DFT results

- alpha-Cr: DFT-r2SCAN unit-cell volume 22.63 Å³, number of atoms in the cell 2
- CoIn2 (P4/mmm): DFT-PBEsol cell volume (3 atoms) 56.52 Å³
- B2 HoRh: PET-OMat (a learned potential that was trained on PBE), at its own relaxed structure and not DFT's conventional cell volume (2 atoms) 39.66 Å³
- SrMgZrPt2 (I-4m2): PET-OMat-S (machine-learned potential) unit cell volume 229.6 Å³, number of atoms in the cell 10
- ZnN2F2 (C2/m): PBEsol+D3 (remark: doubtful: the cell isn't fully relaxed) unit cell volume (10 atoms) 130.7 Å³
- Ge2Mg2STe3 (P4/mmm): DFT-r2SCAN unit cell volume 197.4 Å³, number of atoms in the cell 8
- La6Bi3SbSe2 (C2/m): r2SCAN+rVV10 volume of the unit cell (24 atoms) 799.0 Å³
- wurtzite MgSe (P63mc): r2SCAN+D3(BJ)-ATM volume of the conventional unit cell (Z = 2) 103.8 Å³
- ZrAs2O5 (P21/c): r2SCAN+rVV10 cell volume V (Z = 4) 438.7 Å³
- Pb2YSbO6 (C2/c): DFT-PBE volume of the unit cell (40 atoms) 596.0 Å³
- Ti3SnO8 (Cmmm): DFT-r2SCAN unit cell volume (Z = 2) 259.9 Å³
- IrOI2 (Immm): r2SCAN+D3(BJ) conventional cell volume (Z = 2) 196.5 Å³